Benchmark for hexagonal Mn3Ge

### Lattice constant c
| source | value | notes |
|---|---|---|
| measured | 4.32 Å | hexagonal DO19 |
| PBE+D3 | 4.168 Å | calculated |
| PBE | 4.219 Å | calculated |
| HSE06 | 4.539 Å | calculated |
| r2SCAN | 4.383 Å | calculated |
| r²SCAN+rVV10 | 4.382 Å | calculated |
| PBE0 | 4.544 Å | calculated |
| revPBE | 4.266 Å | calculated |
| revPBE+D3 | 4.162 Å | calculated |
| RPBE | 4.285 Å | calculated |
| PBEsol | 4.138 Å | calculated |
| r²SCAN+D4 | 4.387 Å | calculated |
| LDA | 4.073 Å | calculated |
| r²SCAN+D3 | 4.376 Å | calculated |
| HSE06+D3 | 4.465 Å | calculated |